Q: What does DFT-PBEsol give for HfSi5C6 (P3m1, #156)?
A: The unit-cell volume (12 atoms) is 133.8 Å³ and the volume per atom is 11.15 Å³.

Task: estimate the SevenNet-l3i5+D3(BJ) (machine-learned potential) result for Na2TaNbO6 (R3, #146).
Answer: unit-cell volume (hexagonal axes) 362.7 Å³ and number of formula units Z 3

Q: What does DFT-PBEsol give for MoPd7Pt (Imm2)?
A: The unit-cell volume (Z = 2) is 262.1 Å³.

Q: What does DFT-HSE06 give for Cd4ZnHgS3Te3 (Cm)?
A: The unit-cell volume (24 atoms) is 698.0 Å³.

Task: estimate the DFT-HSE06 result for KNaLi2Se2 (P4mm, #99).
Answer: unit-cell volume 134.7 Å³ and number of formula units Z 1

Task: estimate the Stillinger-Weber (force field) result for ordered Cd0.8Zn0.2Se (I-4m2, #119).
Answer: unit-cell volume (20 atoms) 532.3 Å³

Q: What does DFT (LDA) give for Sr2AuGe2 (C2/m, #12)?
A: The unit-cell volume is 489.4 Å³ and the number of formula units Z is 4.

Task: estimate the PET-OMat-S (machine-learned potential) result for MgSb2 (I4/mmm) (remark: doubtful: it relaxed to a cell whose proportions differ from the given one's by over 8%).
Answer: unit-cell volume (6 atoms) 152.3 Å³

Task: estimate the r2SCAN+rVV10 result for WTeS (Pnnm).
Answer: unit-cell volume (Z = 4) 261.5 Å³

Task: estimate the BEEF-vdW result for InB3As4 (P-4m2).
Answer: unit-cell volume (8 atoms) 138.5 Å³

Task: estimate the MACE-MPA-0 (machine-learned potential) result for BiSb6As (R3m, #160).
Answer: unit-cell volume (hexagonal axes) 766.2 Å³ and number of formula units Z 3

Task: estimate the SevenNet-l3i5 (machine-learned potential) result for LaPtGe2 (Cmcm, #63).
Answer: unit-cell volume (Z = 4) 345.3 Å³